Compound; Symmetry; Theory; Remark; Magnetic moment [μB/formula unit]
HfCu2; P6/mmm, No. 191; r²SCAN; -; 0.00
Fe7Al; Fm-3m; r²SCAN; -; 18.71
Cu2ZnGe2; I41/amd, No. 141; r²SCAN; -; 0.00
BaGaF5; P212121, No. 19; r²SCAN; -; 0.00
CrF3; R-3c, No. 167; r2SCAN+SOC; other calculations of this phase find no net moment; 3.00
Mn6SiGe2; P-62m, No. 189; GGA-PBEsol; another spin order may be lower; 16.17
Cs2NaMn3F12; R-3, No. 148; GGA-PBE; -; 12.00
CrAuSe4; P2/m; LDA; -; 0.00